Crystal  Space group  System  Method  Remark  Formation energy for EF in the middle of the band gap [eV]
Lu₅GaS₉  P1̄  Si on the Ga site, under the most favorable growth conditions for the defect  r²SCAN with HSE06 band edges  -  -0.02
LiNb₃O₈ (lithium triniobate)  Cmcm  interstitial H atom, under the most favorable growth conditions for the defect  r²SCAN with HSE06 band edges  further charges may be stable  -0.68